Computed values

ZrLu2O5 (Cmcm, orthorhombic), lutetium self-interstitial (Lu_i) / r2SCAN with HSE06 band edges / E_ZPL (hole capture, initial charge +1): 4.36 eV / E_rel (h⁺ capture at q = +1): 1.04 eV / mean phonon energy ħω for hole capture at q = +1: 51 meV / classical energy barrier for hole capture by multiphonon emission at charge +1: 2.64 eV / luminescence peak if a centre of charge +1 captures a hole radiatively: 3.32 eV / 300 K emission peak width (FWHM) for capture of a VBM hole by the +1 charge state: 0.63 eV
SnCu2BaS4 (P3121, trigonal), barium on the copper site (Ba_Cu) / r2SCAN with HSE06 band edges / E_ZPL (hole capture, initial charge -1): 1.12 eV / E_rel (h⁺ capture at q = -1): 0.38 eV / luminescence peak if a centre of charge -1 captures a hole radiatively: 0.74 eV / 300 K emission peak width (FWHM) for capture of a VBM hole by the -1 charge state: 0.33 eV
TbErAg2Se4 (Cmm2), Zr on Tb's site / r2SCAN with HSE06 band edges (remark: further charges may be stable) / E_ZPL (hole capture, initial charge 0): 1.20 eV / E_rel (h⁺ capture at q = 0): 0.25 eV / mean phonon energy ħω for hole capture at q = 0: 21 meV / Huang–Rhys factor (lower bound) for hole capture in the 0 charge state: 12.0 / classical energy barrier for hole capture by multiphonon emission at charge 0: 0.92 eV / luminescence peak if a centre of charge 0 captures a hole radiatively: 0.95 eV
ZnGa2O4 (Imma), O vacancy, site 8h at 0 0.01 0.24 / r2SCAN with HSE06 band edges (remark: further charges may be stable) / E_ZPL (hole capture, initial charge +1): 2.10 eV / mean phonon energy ħω for hole capture at q = +1: 38 meV / Huang–Rhys factor (lower bound) for hole capture in the +1 charge state: 29.1 / classical energy barrier for hole capture by multiphonon emission at charge +1: 0.22 eV / luminescence peak if a centre of charge +1 captures a hole radiatively: 0.98 eV